DFT results

When Ni2PdTe4 [Fd-3m] is calculated with r2SCAN, the distance to the convex hull is 0.0 meV per atom, the cohesive energy is 3.48 eV/atom, the electronic DOS g(E_F) is 0.51 per eV per atom, the bare Sommerfeld coefficient is 8.47 mJ/(mol K²), the D_calc is 7.58 g/cm3 and the formation energy with SOC is -0.261 eV/atom. When NbZr3N4 [Pmmm, No. 47] (lattice fixed to that of HfZr3N4) is calculated with PBEsol+DMFT, the electronic specific-heat coefficient γ is 6.872 mJ/(mol K²). We ran PBEsol on ilmenite-type CuVO3 [R-3] and found that its lowest optical phonon frequency at Γ (imaginary shown as negative) is 125.1 cm^-1, its orientation-averaged linear thermal expansion coefficient α_L(300 K) is 12.78 10⁻⁶/K, its mean Gruneisen parameter ⟨γ⟩ (300 K) is 1.977, its heat capacity at constant pressure (300 K) is 98.90 J/(mol K) and its entropy at 298.15 K is 97.85 J/(mol K). We ran r2SCAN on SrNiPdAl5 [Imm2, No. 44] and found that its distance to the convex hull is 4 meV per atom, its cohesive energy is 4.14 eV/atom, its electronic DOS g(E_F) is 0.30 per eV per atom, its bare Sommerfeld coefficient is 5.60 mJ/(mol K²) and its D_calc is 4.43 g/cm3. We ran r2SCAN on AgAu4Bi [F-43m, No. 216] and found that its distance to the convex hull is 109 meV per atom, its cohesive energy is 3.08 eV/atom, its electronic DOS g(E_F) is 0.29 per eV per atom, its bare Sommerfeld coefficient is 4.08 mJ/(mol K²), its D_calc is 15.12 g/cm3 and its formation energy with SOC is 0.078 eV/atom. When NbIrSi [F-43m, No. 216] is calculated with r2SCAN, the lowest optical phonon frequency at Γ (imaginary shown as negative) is 234.9 cm^-1, the orientation-averaged linear thermal expansion coefficient α_L(300 K) is 5.023 10⁻⁶/K, the mean Gruneisen parameter ⟨γ⟩ (300 K) is 1.538, the heat capacity at constant pressure (300 K) is 67.62 J/(mol K) and the entropy at 298.15 K is 78.66 J/(mol K). When Co3Ga2In2 [R-3m, No. 166] is calculated with PBEsol+DMFT, the electronic specific-heat coefficient γ is 24.297 mJ/(mol K²). When Ca3Ag5F12 [P-62m] is calculated with r2SCAN, the distance to the convex hull is 91 meV per atom, the cohesive energy is 4.04 eV/atom, the electronic DOS g(E_F) is 0.22 per eV per atom, the bare Sommerfeld coefficient is 10.2 mJ/(mol K²) and the D_calc is 5.13 g/cm3. When ZrPt5Ga [P4/mmm] is calculated with r2SCAN, the distance to the convex hull is 0.0 meV per atom, the cohesive energy is 6.19 eV/atom, the electronic DOS g(E_F) is 0.27 per eV per atom, the bare Sommerfeld coefficient is 4.48 mJ/(mol K²), the D_calc is 16.48 g/cm3 and the formation energy with SOC is -0.871 eV/atom. We ran r²SCAN+U on Cu3Cr4O12 [Im-3] and found that its distance to the convex hull is 94 meV per atom, its electronic DOS g(E_F) is 0.22 per eV per atom, its bare Sommerfeld coefficient is 9.7 mJ/(mol K²) and its D_calc is 5.37 g/cm3. We ran r2SCAN on YMg2Au4Zn [R-3m, No. 166] and found that its distance to the convex hull is 65 meV per atom, its cohesive energy is 3.44 eV/atom, its electronic DOS g(E_F) is 0.41 per eV per atom, its bare Sommerfeld coefficient is 7.68 mJ/(mol K²), its D_calc is 10.9 g/cm3 and its formation energy with SOC is -0.616 eV/atom. We ran r2SCAN on non-crystalline Zr76Cu24 (remark: a learned potential made the glass) and found that its vibrational entropy at room temperature is 4.70 k_B per atom and its zero point energy E_ZP is 24.8 meV per atom. When TiZrW2N4 [Amm2, No. 38] is calculated with PBEsol+DMFT, the electronic specific-heat coefficient γ is 3.408 mJ/(mol K²). We ran r2SCAN on Ca3Ru2Ge7 [Cmmm, No. 65] and found that its distance to the convex hull is 103 meV per atom, its cohesive energy is 4.26 eV/atom, its electronic DOS g(E_F) is 0.40 per eV per atom, its bare Sommerfeld coefficient is 11.2 mJ/(mol K²) and its D_calc is 5.76 g/cm3. We ran r²SCAN+rVV10 on Ba6AsTe2At3 [C2/m, No. 12] and found that its distance to the convex hull is 0.0 meV per atom, its electronic DOS g(E_F) is 0.44 per eV per atom, its bare Sommerfeld coefficient is 12.4 mJ/(mol K²), its D_calc is 5.70 g/cm3 and its formation energy with SOC is -1.681 eV/atom. We ran r2SCAN on CuGa2 with 3/14 substitution of Ga atoms by Zn and found that its relative volume of formation is -6.38 %, its enthalpy of formation is -0.0650 eV/atom and its energy relative to competing phases is 0.021 eV/atom.